formula & symmetry & system & theory & remark & result \\
\hline
K₅CuSb₂ & R3̄m, No. 166 & - & r2SCAN+rVV10 & - & computed direct band gap 1.48 eV; computed band-gap energy (incl. SOC) 1.20 eV \\
Pt3As2 & C2/c & - & DFT (r2SCAN) & - & arsenic electric field gradient (V_zz) -5.92 ×10²¹ V/m²; η_Q(As) 0.87; modulus of the arsenic nuclear quadrupole coupling e²Qq/h 44.5 MHz; highest nuclear quadrupole resonance frequency of arsenic 24.9 MHz \\
Na₂PbGeCl₆ & R3, No. 146 & - & PET-OMAD-S (machine-learned potential) & - & formation enthalpy -1.32 eV/atom \\
Sr₃(BO₃)P & P6₃/mmc, No. 194 & (112̄4) surface, top layer O, then Sr, from the bulk band edges & DFT (r2SCAN) & - & surface ionization potential 2.24 eV \\
NaTlMg₂Cl₈ & P2/m, No. 10 & - & DFT (r2SCAN) & - & distance to the convex hull 45 meV/atom; cohesive energy per atom 3.10 eV/atom; density 3.25 g/cm³; formation energy E_f calculated with spin–orbit coupling (SOC) -1.677 eV/atom \\
Cs3MnBr5 & I4/mcm & - & r2SCAN+U+rVV10 & - & VBM offset between the two spin channels 0.06 eV; opposite-spin conduction band edge above the CBM 0.04 eV \\
KNaLiPS₄ & I4̄, No. 82 & - & DFT (r2SCAN) & - & distance to the convex hull 0.0 meV/atom; cohesive energy per atom 3.46 eV/atom; density 2.07 g/cm³ \\
WCo₂Ni & I4/mmm, No. 139 & - & EAM (force field) & doubtful: it relaxed to a cell whose proportions differ from the given one's by over 8% & volume per atom 12.1 A^3/atom \\
Hf2RhCu & P4/mmm & - & DFT (r2SCAN) & - & lightness (L*) 76; redness (a*) 4; b* value 11; CIE 1976 a,b chroma 12 \\
Li₂CuCo₂O₆ & C2/m, No. 12 & neutral oxygen vacancy defect (VO), O-rich growth conditions & DFT (r2SCAN) & - & E_form 2.27 eV \\
Sr2RhZn3Sn4 & P-4m2 & - & DFT (r2SCAN) & - & imaginary part of the interband dielectric function at 0.5 eV 67; imaginary part of the interband dielectric function at 0.75 eV 33; imaginary part of the interband dielectric function at 1 eV 36; imaginary part of the interband dielectric function at 1.25 eV 18; imaginary part of the interband dielectric function at 1.5 eV 14; imaginary part of the interband dielectric function at 2 eV 16 \\
Pr2Ru3Ge5 & Ibam & - & DFT (r2SCAN) & - & real part of the dielectric function at 633 nm 8.7; imaginary part of the dielectric constant at a wavelength of 633 nm 18 \\